Calculated properties

[r²SCAN] D024 TiPd3 [P63/mmc]: mean on site force constant (Ti) = 92 N/m, mean on site force constant (Pd) = 152 N/m
[r²SCAN] monoclinic Ba4InSn [C2/c]: electrons per atom (filled shells, Ba 5p) = 6.0, band centre from the Fermi level (filled shells, Ba 5p) = -14.42 eV, electrons per atom (filled shells, In 5s) = 1.7, band centre from the Fermi level (filled shells, In 5s) = -4.74 eV, electrons per atom (filled shells, In 5p) = 3.3, band centre from the Fermi level (filled shells, In 5p) = -0.61 eV
[rSCAN] AuC6F5 [Cmcm]: calculated smallest direct gap = 2.884 eV
[r²SCAN+rVV10] C14H12ClIN2O3 [P-1]: energy above hull = 250 meV/atom, cohesive energy = 4.98 eV/atom, density = 1.95 g/cm³, formation energy with spin-orbit coupling = -0.225 eV/atom
[r²SCAN+rVV10] Te2O5(001) (P21) covered by ZrIr3(111) (Pm-3m) (remark: this method failed a lab check: work of separation): work of separation = 1.99 J/m²
[r²SCAN] NiRh3Ga2 [P-3m1], (0001) surface, ending in Rh over Ga: work function = 4.37 eV
[r²SCAN with HSE06 band edges] CdGeN2 [I-42d], interstitial H: transition level above valence band (+1/0) = 2.01 eV, transition level below conduction band (+1/0) = 0.02 eV
[r²SCAN+U] rhombohedral CoIn2GeO6 [R3]: distance to the next valence band of its spin = 0.08 eV
[r²SCAN+SOC] NiRhPtAl [I-4m2]: orbital moments (spins along c, Ni) = 0.077 μB, orbital moments (spins along c, Pt) = 0.052 μB, orbital moments (spins along a, Pt) = 0.039 μB
[r²SCAN] Er5Ni2Te2 [Cmcm]: interband ε2 (0.5 eV) = 50, interband ε2 (0.75 eV) = 26, interband ε2 (1 eV) = 23, interband ε2 (1.25 eV) = 19, interband ε2 (1.5 eV) = 15, interband ε2 (2 eV) = 11
[r²SCAN] Mn0.75Fe0.25Sn2 [I4/mcm], random alloy: mean sizes of spin moments in atomic spheres (Mn) = 3.54 μB, mean sizes of spin moments in atomic spheres (Fe) = 2.60 μB
[HSE06] melt-quenched amorphous indium-gallium-zinc-oxygen (14.3 at.% In, 14.3 at.% Ga, 14.3 at.% Zn and 57.1 at.% O), point defect C_i (remark: this method failed its lab check; a learned potential made the glass; only 3 of 6 sites gave a value; often metastable): standard deviation over sites of the transition level above valence band (-1/-2) = 0.25 eV, standard deviation over sites of the transition level above valence band (-2/-3) = 0.64 eV